Simulation summary

At the HSE06 level, a slab model of the (0001) surface of intermetallic Mn3Fe (~12 Å thick ({0001} of the parent hexagonal lattice), outermost Fe replaced by Co) shows a density of states N(E) averaged over approximately EF ± 0.2 eV of 0.786 states/eV per atom.